Bi2CmO4I (P4/mmm)
functional: DFT-r2SCAN
unit-cell volume (8 atoms): 153.2 Å³